DFT results

CaSn₃ in Pm3̄m, no. 221 by r2SCAN meta-GGA → net spin moment 0.00 μB per atom
LaSi₃ in Cmcm, no. 63 by r2SCAN meta-GGA → average QTAIM atomic volume of La 22.1 Å^3, average QTAIM atomic volume of Si 21.3 Å^3
BaMg2Au4Al in R-3m by r2SCAN meta-GGA → bare plasma frequency ωpl 4.66 eV, rms Fermi velocity ⟨v_F²⟩^(1/2) 7.05 ×10⁵ m/s, ρλ 17.7 ×10⁻¹⁶ Ω m², lowest plasma frequency ωp 3.01 eV, Drude plasma energy (maximum over directions) 5.30 eV, ρ0λ along the best axis 14.3 ×10⁻¹⁶ Ω m²
HfNbSi₂C₄ in P3m1, no. 156 by optB88-vdW → volume 12.8 A^3/atom
Ca₃IrAg₂ in Cmmm, no. 65 by r2SCAN meta-GGA → bare plasma frequency ωpl 3.96 eV, rms Fermi velocity ⟨v_F²⟩^(1/2) 6.57 ×10⁵ m/s, ρλ 21.8 ×10⁻¹⁶ Ω m², lowest plasma frequency ωp 3.84 eV, Drude plasma energy (maximum over directions) 4.12 eV, ρ0λ along the best axis 21.4 ×10⁻¹⁶ Ω m²
Ba₂IrO₄ in I4/mmm, no. 139 by r2SCAN meta-GGA → principal component of the electric field gradient at the barium site -0.43 ×10²¹ V/m², asymmetry parameter of the electric field gradient at Ba 0.00, magnitude of CQ(Ba) 2.45 MHz, highest NQR transition frequency for Ba 1.22 MHz
GdPd₂Ge₂ in I4/mmm, no. 139 by r2SCAN meta-GGA → bulk modulus K 122 GPa
In2GaAlN4 in P3m1 by PET-OMat-S (machine-learned potential) → directionally averaged lattice thermal conductivity κL at 300 K 47.89 W m⁻¹ K⁻¹, phonon thermal conductivity perpendicular to the c-axis at 300 K 55.32 W m⁻¹ K⁻¹, lattice thermal conductivity in the c direction at 300 K 33.02 W m⁻¹ K⁻¹, isotopically pure lattice thermal conductivity κ_pure at 300 K, averaged over x, y and z 48.67 W m⁻¹ K⁻¹
Nb₁₂MoAl₃ in Pmmm, no. 47 by r2SCAN meta-GGA → optical absorption per unit volume of a small spherical particle in water between 400 and 700 nm 12 μm²/μm³, optical absorption per unit volume of a small spherical particle in water between 700 and 1350 nm 3.2 μm²/μm³
RhZnIn₂ in P6₃/mmc, no. 194 by r2SCAN meta-GGA → principal component of the electric field gradient at the rhodium site 1.74 ×10²¹ V/m², asymmetry parameter of the electric field gradient at Rh 0.00, principal component of the electric field gradient at the zinc site 9.82 ×10²¹ V/m², asymmetry parameter of the electric field gradient at Zn 0.00, magnitude of CQ(Zn) 29.0 MHz, highest NQR transition frequency for Zn 8.69 MHz
Sc₂MgCu₃ in P3̄m1, no. 164 by r2SCAN meta-GGA (remark: metallic, and in good metals electrons carry most of the heat) → Pugh's ratio B/G 2.08, longitudinal wave velocity 5.33 km/s, shear wave velocity 2.88 km/s, mean sound speed 3.22 km/s, Debye temperature 378 K, minimum lattice thermal conductivity 0.96 W m⁻¹ K⁻¹
Ruddlesden-Popper SrLa₂Al₂O₇ by HSE06 hybrid DFT → calculated energy band gap 4.48 eV
WPtAu in P4/nmm, no. 129 by r2SCAN meta-GGA → density of states at the Fermi energy 0.41 per eV per atom
MoP in P63/mmc, +2% biaxial strain in the (0001) plane by r2SCAN meta-GGA → out-of-plane strain normal to (0001) -1.234 %
Cs₂NaVO₄ in P2₁/m, no. 11, n-type conduction by r2SCAN + SOC → 600 K Seebeck coefficient when doped to 1e+18 carriers per cubic centimeter -761 μV/K, 600 K Seebeck coefficient when doped to 1e+19 carriers per cubic centimeter -562 μV/K, 600 K Seebeck coefficient when doped to 1e+20 carriers per cubic centimeter -364 μV/K, 600 K Seebeck coefficient when doped to 1e+21 carriers per cubic centimeter -170 μV/K
ScHfN2 in R-3m by r2SCAN meta-GGA → 11 component of the elastic stiffness tensor in Voigt notation 494 GPa, 12 component of the elastic stiffness tensor in Voigt notation 116 GPa, 13 component of the elastic stiffness tensor in Voigt notation 126 GPa, 33 component of the elastic stiffness tensor in Voigt notation 472 GPa, 44 component of the elastic stiffness tensor in Voigt notation 189 GPa, 14 component of the elastic stiffness tensor in Voigt notation 10.8 GPa